Ga6FeY2 (Fm-3m)
functional: PBEsol
V/N: 17.4 Å^3/atom

rhodium germanide (RhGe) (Pnma)
functional: r²SCAN
r²SCAN fraction of the positive part of CTE(300 K) compensated by modes with γi < 0: 2 %
orientationally averaged coefficient of linear thermal expansion αL at 300 K from fully quasiharmonic r²SCAN calculations: 12.0 ppm/°C
Eα² at 300 K (Young's modulus E, mean linear CTE α from r2SCAN): 21.0 J/(m³ K²)

InRhBa6 (C2/m)
functional: r²SCAN+rVV10
magnetization M: 0.00 μB/atom

Al8LaCa3 (R3m)
functional: r²SCAN
Ca 3d contribution to N(EF) in states per eV per Ca atom: 0.37
La 5d contribution to N(EF) in states per eV per La atom: 0.70
La 4f contribution to N(EF) in states per eV per La atom: 0.073
Al 3p contribution to N(EF) in states per eV per Al atom: 0.30

CdC4N2H4Cl2 (C2/m), Se on the Cl site
functional: r²SCAN+rVV10 with HSE06 band edges
trap level Et − Ev (+1/0): 1.46 eV
trap depth Ec − Et (+1/0): 2.39 eV
trap level Et − Ev (0/−1): 2.45 eV
trap depth Ec − Et (0/−1): 1.40 eV

lanthanum oxyhydride (LaHO) (P4/nmm)
functional: r²SCAN+rVV10
enthalpy of formation: -2.43 eV per atom

manganese disulfide (MnS2) (Pnnm), (101) facet, S-terminated, with Mn beneath
functional: r²SCAN
specific surface energy: 0.60 J m⁻²

InGa2PAs2 (P3m1)
functional: HSE06
theoretical Eg (direct): 0.982 eV

CaBa2F6 (Immm)
functional: r²SCAN
lowest q = 0 optical phonon frequency ν_opt (minus sign if imaginary): 83.70 cm^-1
average ε∞: 2.267
direction-averaged n(0): 1.506

AlZnCl4 (P-1)
functional: rVV10
enthalpy of formation: -1.48 eV per atom

Cs3BaP2O8 (C2/m)
functional: r²SCAN
magnetic polarization J: 0.042 T

Zn3Cd2MgSe6 (Cm)
functional: HSE06
theoretical band gap: 2.01 eV